First-principles data

crystal & space group & theory & refractive index at 589 nm (across c) & refractive index at 589 nm (along c) \\
\hline
hexagonal elpasolite Cs2NaGaF6 & - & r²SCAN shifted to the HSE06 gap & 1.50 & 1.49 \\
rhombohedral Cs4CdSb2 & R-3m & r²SCAN+rVV10 shifted to the HSE06 gap & 2.69 & 3.86 \\